Computed values

At the r2SCAN level, intermetallic Sr3Zn4Sn2 (C2/m, #12) shows an elastic constant C46 of -5.8 GPa.

According to r2SCAN, plutonium(III) oxybromide(100) (P4/nmm, #129) (film thickness 6.1 Å) (remark: doubtful) has a work function φ of 3.1 eV.

At the r²SCAN with spin–orbit coupling level, holes in SrCa(O2)2 (C2/m) shows a maximum S²σ/τ at room temperature of 23 ×10¹⁰ W/(m K² s), a maximum S²σ/τ at 600 K of 43 ×10¹⁰ W/(m K² s) and a maximum S²σ/τ at 900 K of 52 ×10¹⁰ W/(m K² s).

At the r²SCAN+D3(BJ) level, KAg3F6 (Cmmm) (remark: doubtful: it includes the strain energy of another functional's geometry) shows a ΔH_f of -1.6 eV atom⁻¹.